[r2SCAN] VRu8 [I4/mmm, No. 139], lattice fixed to that of VNi8: mean nearest-neighbour (NN) spacing = 2.459 Å, average of the 12 shortest interatomic distances from the Ru site = 2.469 Å